Computed values

[DFT (r2SCAN)] zirconium copper germanide Zr2CuGe (#11) (remark: metallic, and in good metals electrons carry most of the heat): bulk modulus divided by modulus of rigidity = 1.98, longitudinal wave speed cL = 5.58 km/s, vt = 3.07 km/s, average speed of sound = 3.42 km/s, Debye temperature θD = 386 K, lower limit of lattice thermal conductivity = 0.94 W/(m·K)